Computed values

WSTe (F$\bar{4}$3m)
functional: PET-OMAD-S (machine-learned potential)
lowest optical phonon at the zone centre (negative if imaginary): 74.73 cm⁻¹
mean linear thermal expansion coefficient at 300 K: 6.472 10⁻⁶/K
mean Grüneisen parameter at 300 K: 0.747
heat capacity at constant pressure at 300 K: 68.97 J/(mol K)
entropy at 298.15 K: 99.27 J/(mol K)

wurtzite ZnTe (P63mc), at 1.5 GPa
functional: PBEsol
lowest optical phonon at the zone centre (negative if imaginary): 36.88 cm⁻¹
mean linear thermal expansion coefficient at 300 K: 6.148 10⁻⁶/K
thermal expansion coefficient across the c axis at 300 K: 6.011 10⁻⁶/K
thermal expansion coefficient along the c axis at 300 K: 6.420 10⁻⁶/K
mean Grüneisen parameter at 300 K: 0.720
heat capacity at constant pressure at 300 K: 48.10 J/(mol K)
expt.: ZnTe (F-43m) at ambient pressure: linear thermal expansion coefficient = 8.2 10⁻⁶/K (300 K); ZnTe (cubic, F-43m) at ambient pressure: linear thermal expansion coefficient = 8.29 10⁻⁶/K (300 K); ZnTe (sphalerite, F-43m) at ambient pressure: heat capacity = 51 J/(mol K) (298 K); ZnTe (zincblende, F-43m) at ambient pressure: linear thermal expansion coefficient = 8.4 10⁻⁶/K (300 K), Grüneisen parameter = 0.07 (low-temperature limit, from thermal expansion)